{"formula": "PbBi2Te4/antimonene van der Waals heterostructure", "xc": "HSE06 with r²SCAN's spin-orbit shift", "remark": "unreliable, as it has next to no gap", "calculated Eg(bottom layer) [eV]": 1.47}
{"formula": "PtTeS/MoTeS van der Waals heterostructure", "xc": "HSE06 with r²SCAN's spin-orbit shift", "calculated Eg(bottom layer) [eV]": 1.49, "calculated Eg(top layer) [eV]": 1.23}